Calculated properties

RbSn2AsBr2 [P-6m2] by r2SCAN meta-GGA → unit cell volume (Z = 1) 194.3 Å³
GaB4N2P3 [R3m] by GFN1-xTB (tight binding) → unit cell volume (hexagonal axes, Z = 3) 335.6 Å³
KYSSe [R3m] by r2SCAN meta-GGA → unit cell volume (hexagonal axes, 12 atoms) 329.1 Å³, volume per atom 27.43 Å³
TaGe [P-6m2] by DFT (PBEsol) → unit cell volume 32.95 Å³, number of atoms in the cell 2, volume per atom 16.48 Å³
Mg2Pd5Si [Pbam] by r2SCAN meta-GGA → unit cell volume (16 atoms) 233.8 Å³, volume per atom 14.61 Å³
LiNa2BN2 [I4/mmm] by WC → unit cell volume 161.0 Å³, number of formula units Z 2
L12 Pt3In [Pm-3m] by r2SCAN meta-GGA → unit cell volume (4 atoms) 64.69 Å³
NbCr6Sn5Ge [P-6m2] by r2SCAN meta-GGA → unit cell volume (13 atoms) 210.2 Å³, volume per atom 16.17 Å³
L12 Pt3Ag [Pm-3m] by r2SCAN meta-GGA → unit cell volume (4 atoms) 62.69 Å³
Mg4CuZnGa2 [R-3m] by PET-OMat-S (machine-learned potential) → unit cell volume (hexagonal axes, 24 atoms) 428.5 Å³
LiNi2As2 [I4/mmm] by r2SCAN meta-GGA → unit cell volume (10 atoms) 151.2 Å³
BaBiPO6 [P312] by DFT (PBEsol) → unit cell volume 130.7 Å³, number of formula units Z 1
YNi4B [P6/mmm] by r2SCAN meta-GGA → unit cell volume (12 atoms) 146.0 Å³, volume per atom 12.17 Å³
Pb2SbNbO6 [Pmm2] by DFT (PBE) → unit cell volume (10 atoms) 174.1 Å³, volume per atom 17.41 Å³
NpAu2Si2 [I4/mmm] by MACE-MPA-0 (machine-learned potential) → unit cell volume 186.8 Å³, number of atoms in the cell 10
ZrZnGe2 [P4/nmm] by HSE06 hybrid DFT → unit cell volume (Z = 2) 137.3 Å³